{"compound": "MgAg6Sn", "space_group": "P4/mmm", "method": "r²SCAN", "absorption cross section per particle volume (C_abs/V) for a small sphere immersed in water, 400 to 700 nm [μm²/μm³]": 20, "absorption cross section per particle volume (C_abs/V) for a small sphere immersed in water, 700 to 1350 nm [μm²/μm³]": 2.5}
{"compound": "ZnNiTi", "space_group": "Cmcm, orthorhombic", "method": "r²SCAN", "absorption cross section per particle volume (C_abs/V) for a small sphere immersed in water, 400 to 700 nm [μm²/μm³]": 15, "absorption cross section per particle volume (C_abs/V) for a small sphere immersed in water, 700 to 1350 nm [μm²/μm³]": 4.8}
{"compound": "Zr7Ni10", "space_group": "Cmce", "method": "r²SCAN", "absorption cross section per particle volume (C_abs/V) for a small sphere immersed in water, 400 to 700 nm [μm²/μm³]": 14, "absorption cross section per particle volume (C_abs/V) for a small sphere immersed in water, 700 to 1350 nm [μm²/μm³]": 5.0}
{"compound": "Zr3Cu4Ga2", "space_group": "C2/m", "method": "r²SCAN", "absorption cross section per particle volume (C_abs/V) for a small sphere immersed in water, 400 to 700 nm [μm²/μm³]": 17, "absorption cross section per particle volume (C_abs/V) for a small sphere immersed in water, 700 to 1350 nm [μm²/μm³]": 6.0}
{"compound": "Fe6MnGe", "space_group": "P-6m2, hexagonal", "method": "r²SCAN", "absorption cross section per particle volume (C_abs/V) for a small sphere immersed in water, 400 to 700 nm [μm²/μm³]": 12, "absorption cross section per particle volume (C_abs/V) for a small sphere immersed in water, 700 to 1350 nm [μm²/μm³]": 4.6}
{"compound": "Zr2Ni4Al3", "space_group": "Cmce", "method": "r²SCAN", "absorption cross section per particle volume (C_abs/V) for a small sphere immersed in water, 400 to 700 nm [μm²/μm³]": 17, "absorption cross section per particle volume (C_abs/V) for a small sphere immersed in water, 700 to 1350 nm [μm²/μm³]": 4.9}
{"compound": "CuPd2Mg3", "space_group": "Cmmm, orthorhombic", "method": "r²SCAN", "absorption cross section per particle volume (C_abs/V) for a small sphere immersed in water, 400 to 700 nm [μm²/μm³]": 28, "absorption cross section per particle volume (C_abs/V) for a small sphere immersed in water, 700 to 1350 nm [μm²/μm³]": 1.4}
{"compound": "Al2RhY", "space_group": "Cmcm, orthorhombic", "method": "r²SCAN", "absorption cross section per particle volume (C_abs/V) for a small sphere immersed in water, 400 to 700 nm [μm²/μm³]": 19, "absorption cross section per particle volume (C_abs/V) for a small sphere immersed in water, 700 to 1350 nm [μm²/μm³]": 6.1}
{"compound": "AlZn4Sr5", "space_group": "P4/mmm, tetragonal", "method": "r²SCAN", "absorption cross section per particle volume (C_abs/V) for a small sphere immersed in water, 400 to 700 nm [μm²/μm³]": 34, "absorption cross section per particle volume (C_abs/V) for a small sphere immersed in water, 700 to 1350 nm [μm²/μm³]": 7.6}
{"compound": "Ni5Cr3", "space_group": "Cmmm, orthorhombic", "method": "r²SCAN", "absorption cross section per particle volume (C_abs/V) for a small sphere immersed in water, 400 to 700 nm [μm²/μm³]": 9.5, "absorption cross section per particle volume (C_abs/V) for a small sphere immersed in water, 700 to 1350 nm [μm²/μm³]": 4.5}
{"compound": "Mn4InGeC2", "space_group": "P-6m2", "method": "r²SCAN", "absorption cross section per particle volume (C_abs/V) for a small sphere immersed in water, 400 to 700 nm [μm²/μm³]": 11, "absorption cross section per particle volume (C_abs/V) for a small sphere immersed in water, 700 to 1350 nm [μm²/μm³]": 3.8}
{"compound": "PdNiSrSb2", "space_group": "P4/nmm, tetragonal", "method": "r²SCAN", "absorption cross section per particle volume (C_abs/V) for a small sphere immersed in water, 400 to 700 nm [μm²/μm³]": 27, "absorption cross section per particle volume (C_abs/V) for a small sphere immersed in water, 700 to 1350 nm [μm²/μm³]": 8.2}
{"compound": "CuZr6P2", "space_group": "P-62m, hexagonal", "method": "r²SCAN", "absorption cross section per particle volume (C_abs/V) for a small sphere immersed in water, 400 to 700 nm [μm²/μm³]": 15, "absorption cross section per particle volume (C_abs/V) for a small sphere immersed in water, 700 to 1350 nm [μm²/μm³]": 4.4}
{"compound": "Fe4VMg", "space_group": "F-43m, cubic", "method": "r²SCAN", "absorption cross section per particle volume (C_abs/V) for a small sphere immersed in water, 400 to 700 nm [μm²/μm³]": 13, "absorption cross section per particle volume (C_abs/V) for a small sphere immersed in water, 700 to 1350 nm [μm²/μm³]": 4.3}
{"compound": "YInGa2", "space_group": "P4/mmm", "method": "r²SCAN", "absorption cross section per particle volume (C_abs/V) for a small sphere immersed in water, 400 to 700 nm [μm²/μm³]": 11, "absorption cross section per particle volume (C_abs/V) for a small sphere immersed in water, 700 to 1350 nm [μm²/μm³]": 3.5}
{"compound": "MgPd4Pt2", "space_group": "C2/m", "method": "r²SCAN", "absorption cross section per particle volume (C_abs/V) for a small sphere immersed in water, 400 to 700 nm [μm²/μm³]": 15, "absorption cross section per particle volume (C_abs/V) for a small sphere immersed in water, 700 to 1350 nm [μm²/μm³]": 2.9}
{"compound": "GaAgMg", "space_group": "Pmma, orthorhombic", "method": "r²SCAN", "absorption cross section per particle volume (C_abs/V) for a small sphere immersed in water, 400 to 700 nm [μm²/μm³]": 8.5, "absorption cross section per particle volume (C_abs/V) for a small sphere immersed in water, 700 to 1350 nm [μm²/μm³]": 2.8}
{"compound": "Ti8C3N4", "space_group": "C2/m, monoclinic", "method": "r²SCAN", "absorption cross section per particle volume (C_abs/V) for a small sphere immersed in water, 400 to 700 nm [μm²/μm³]": 18, "absorption cross section per particle volume (C_abs/V) for a small sphere immersed in water, 700 to 1350 nm [μm²/μm³]": 5.9}
{"compound": "BaSc4O6", "space_group": "Cmcm", "method": "r²SCAN", "absorption cross section per particle volume (C_abs/V) for a small sphere immersed in water, 400 to 700 nm [μm²/μm³]": 17, "absorption cross section per particle volume (C_abs/V) for a small sphere immersed in water, 700 to 1350 nm [μm²/μm³]": 30}
{"compound": "Ru4SrB4", "space_group": "P4_2/n, tetragonal", "method": "r²SCAN", "absorption cross section per particle volume (C_abs/V) for a small sphere immersed in water, 400 to 700 nm [μm²/μm³]": 11, "absorption cross section per particle volume (C_abs/V) for a small sphere immersed in water, 700 to 1350 nm [μm²/μm³]": 4.9}
{"compound": "Ba2SrIn2Bi4", "space_group": "C2/m", "method": "r2SCAN+rVV10", "absorption cross section per particle volume (C_abs/V) for a small sphere immersed in water, 400 to 700 nm [μm²/μm³]": 11, "absorption cross section per particle volume (C_abs/V) for a small sphere immersed in water, 700 to 1350 nm [μm²/μm³]": 6.0}
{"compound": "PtCa3Sr", "space_group": "Cmmm, orthorhombic", "method": "r²SCAN", "absorption cross section per particle volume (C_abs/V) for a small sphere immersed in water, 400 to 700 nm [μm²/μm³]": 51, "absorption cross section per particle volume (C_abs/V) for a small sphere immersed in water, 700 to 1350 nm [μm²/μm³]": 7.0}
{"compound": "GaHfRh2", "space_group": "P4/mmm, tetragonal", "method": "r²SCAN", "absorption cross section per particle volume (C_abs/V) for a small sphere immersed in water, 400 to 700 nm [μm²/μm³]": 11, "absorption cross section per particle volume (C_abs/V) for a small sphere immersed in water, 700 to 1350 nm [μm²/μm³]": 5.7}
{"compound": "LaPdAg2In4", "space_group": "R-3m", "method": "r²SCAN", "absorption cross section per particle volume (C_abs/V) for a small sphere immersed in water, 400 to 700 nm [μm²/μm³]": 15, "absorption cross section per particle volume (C_abs/V) for a small sphere immersed in water, 700 to 1350 nm [μm²/μm³]": 5.8}
{"compound": "Cu3Pd3B", "space_group": "Fd-3m, cubic", "method": "r²SCAN", "absorption cross section per particle volume (C_abs/V) for a small sphere immersed in water, 400 to 700 nm [μm²/μm³]": 18, "absorption cross section per particle volume (C_abs/V) for a small sphere immersed in water, 700 to 1350 nm [μm²/μm³]": 5.1}
{"compound": "SrBaGe3", "space_group": "Cmcm, orthorhombic", "method": "r²SCAN", "absorption cross section per particle volume (C_abs/V) for a small sphere immersed in water, 400 to 700 nm [μm²/μm³]": 14, "absorption cross section per particle volume (C_abs/V) for a small sphere immersed in water, 700 to 1350 nm [μm²/μm³]": 8.8}
{"compound": "GaAg6Mg5", "space_group": "Immm, orthorhombic", "method": "r²SCAN", "absorption cross section per particle volume (C_abs/V) for a small sphere immersed in water, 400 to 700 nm [μm²/μm³]": 12, "absorption cross section per particle volume (C_abs/V) for a small sphere immersed in water, 700 to 1350 nm [μm²/μm³]": 4.0}
{"compound": "Zn2Au2Ba", "space_group": "P4/nmm, tetragonal", "method": "r²SCAN", "absorption cross section per particle volume (C_abs/V) for a small sphere immersed in water, 400 to 700 nm [μm²/μm³]": 20, "absorption cross section per particle volume (C_abs/V) for a small sphere immersed in water, 700 to 1350 nm [μm²/μm³]": 5.1}
{"compound": "GaZnBa", "space_group": "P-6m2, hexagonal", "method": "r²SCAN", "absorption cross section per particle volume (C_abs/V) for a small sphere immersed in water, 400 to 700 nm [μm²/μm³]": 26, "absorption cross section per particle volume (C_abs/V) for a small sphere immersed in water, 700 to 1350 nm [μm²/μm³]": 5.9}
{"compound": "Hf3ScY2N6", "space_group": "C2/m, monoclinic", "method": "r²SCAN", "absorption cross section per particle volume (C_abs/V) for a small sphere immersed in water, 400 to 700 nm [μm²/μm³]": 45, "absorption cross section per particle volume (C_abs/V) for a small sphere immersed in water, 700 to 1350 nm [μm²/μm³]": 2.7}
{"compound": "Ir2La2Ca3", "space_group": "C2/m, monoclinic", "method": "r²SCAN", "absorption cross section per particle volume (C_abs/V) for a small sphere immersed in water, 400 to 700 nm [μm²/μm³]": 20, "absorption cross section per particle volume (C_abs/V) for a small sphere immersed in water, 700 to 1350 nm [μm²/μm³]": 7.1}
{"compound": "Ga3InZn4Sr2", "space_group": "P-4m2, tetragonal", "method": "r²SCAN", "absorption cross section per particle volume (C_abs/V) for a small sphere immersed in water, 400 to 700 nm [μm²/μm³]": 16, "absorption cross section per particle volume (C_abs/V) for a small sphere immersed in water, 700 to 1350 nm [μm²/μm³]": 6.5}